DFT results

Compound & Space group & System & Method & Result \\
\hline
Al1 Ga1 In1 P3 & P3m1, no. 156 & - & PET-OMAD-S+D3(BJ) (machine-learned potential) & min. optical phonon freq. at Γ (imag. as negative) 49.90 cm^-1 \\
Pd2 Si2 Zr1 & I4/mmm, no. 139 & - & DFT-LDA & min. optical phonon freq. at Γ (imag. as negative) 74.99 cm^-1 \\
TiSiC2 & P-4m2 & - & DFT (PBEsol) & min. optical phonon freq. at Γ (imag. as negative) 254.7 cm^-1; directionally averaged lattice thermal conductivity κ$_L$ at 300 K 80.46 W/mK; in-plane (⊥ c) lattice thermal conductivity at 300 K 95.45 W/mK; κ$_L$,c(300 K) 50.47 W/mK; average lattice thermal conductivity of the isotopically pure crystal at 300 K 87.22 W/mK \\
W2Ta & I4/mmm & - & DFT (PBE) & min. optical phonon freq. at Γ (imag. as negative) 159.3 cm^-1 \\
Ag2 In3 & P$\bar{3}$m1, no. 164 & - & DFT (PBEsol) & min. optical phonon freq. at Γ (imag. as negative) 53.11 cm^-1 \\
Au1 Ga1 La1 & P6$_3$/mmc, no. 194 & - & r2SCAN+D3(BJ)-ATM & min. optical phonon freq. at Γ (imag. as negative) 63.91 cm^-1 \\
cubic Mg$_2$Ge & - & - & DFT-LDA & min. optical phonon freq. at Γ (imag. as negative) 221.6 cm^-1 \\
Sc3InB & Pm-3m & on the lattice of Sc3InN & DFT (PBE) & min. optical phonon freq. at Γ (imag. as negative) 139.0 cm^-1 \\
Cu1 S1 & P6$_3$/mmc, no. 194 & - & DFT (PBEsol) & min. optical phonon freq. at Γ (imag. as negative) 89.52 cm^-1 \\
Cd1 Mg1 Te2 & P$\bar{4}$m2, no. 115 & - & DFT (PBEsol) & min. optical phonon freq. at Γ (imag. as negative) 41.50 cm^-1; directionally averaged lattice thermal conductivity κ$_L$ at 300 K 5.187 W/mK; in-plane (⊥ c) lattice thermal conductivity at 300 K 5.397 W/mK; κ$_L$,c(300 K) 4.768 W/mK; average lattice thermal conductivity of the isotopically pure crystal at 300 K 5.288 W/mK \\
LiPbF3 & Pm-3m & - & DFT (PBEsol) & min. optical phonon freq. at Γ (imag. as negative) -82.01 cm^-1 \\
Mg3NF3 & Pm-3m & +2.4% biaxial strain in the (111) plane & DFT (PBEsol) & min. optical phonon freq. at Γ (imag. as negative) 182.7 cm^-1; directionally averaged lattice thermal conductivity κ$_L$ at 300 K 12.93 W/mK; in-plane (⊥ c) lattice thermal conductivity at 300 K 12.70 W/mK; κ$_L$,c(300 K) 13.37 W/mK; average lattice thermal conductivity of the isotopically pure crystal at 300 K 13.14 W/mK \\